r²SCAN predicts that Rb4SSe (R-3m) has a V/N of 41 Å³ per atom.

GGA-PBEsol gives intermetallic MgHf₂In₃ (Cmmm, #65) a V/N of 21 Å³ per atom.

GGA-PBEsol predicts that Ti3V3MoCo (Fmmm) has a V/N of 14 Å³ per atom.

r²SCAN gives Nb4VRu5 (P4/mmm) a V/N of 15 Å³ per atom.

r²SCAN predicts that the scandium gold selenide Sc₄AuSe₃ (P2/c, #13) has a V/N of 21 Å³ per atom.

r2SCAN+rVV10 predicts that AsBrTe (C2/m, #12) has a V/N of 29 Å³ per atom.

r²SCAN predicts that Bi₄Si₃ (P4̄3m, #215) has a V/N of 31 Å³ per atom.

r²SCAN predicts that the cadmium chromium telluride CdCr₂Te₄ (Fd3̄m, #227) has a V/N of 28 Å³ per atom.

MACE-MPA-0+D3(BJ) (machine-learned potential) gives Zn2Hf2GeO8 (C2/m) a V/N of 12 Å³ per atom.

r2SCAN+U predicts that B₄NbNi₁₁O₂₀ (C2/c, #15) has a V/N of 9 Å³ per atom.

r2SCAN+U predicts that RbMnCmWO₆ (P2₁, #4) has a V/N of 14 Å³ per atom.

r²SCAN gives the titanium tantalum nitride TiTaN₂ (P3̄m1, #164) a V/N of 10 Å³ per atom.

r²SCAN gives intermetallic Ca₂Au₃Al (Fmmm, #69) a V/N of 22 Å³ per atom.

GGA-PBEsol predicts that N₂O₃Zr₈ (C2/m, #12) has a V/N of 14 Å³ per atom.

r2SCAN+D3(BJ) gives ordered Ga₀.₈Al₀.₂As (Imm2, #44) a V/N of 22 Å³ per atom.

r²SCAN predicts that intermetallic AuNi₂InSn₄ (P3̄m1, #164) ((112̄0)-plane biaxial strain: -0.5%) has a V/N of 21 Å³ per atom.

r²SCAN gives CSiTi₂ (P6₃/mmc, #194) ((0001)-plane biaxial strain: +1.5%) a V/N of 13 Å³ per atom.

r²SCAN predicts that the zirconium ruthenium aluminum carbide Zr₄RuAlC₂ (P6̄m2, #187) has a V/N of 16 Å³ per atom.

r²SCAN predicts that Al₃GeIrSnY₃ (P6̄, #174) has a V/N of 21 Å³ per atom.

r²SCAN predicts that the lithium niobium molybdenum boride Li₃Nb₃Mo₄B₂₀ (Imm2, #44) has a V/N of 9 Å³ per atom.

r²SCAN gives Pd4SnSe8 (F-43m) a V/N of 24 Å³ per atom.

r²SCAN gives O₆SSc₂ (P2₁2₁2₁, #19) a V/N of 10 Å³ per atom.

HSE gives the strontium iridium aluminum silicide Sr₂Ir₂AlSi (P4mm, #99) a V/N of 24 Å³ per atom.

GGA-PBEsol gives the platinum lead bismuth oxide PtPbBiO₆ (P312, #149) a V/N of 14 Å³ per atom.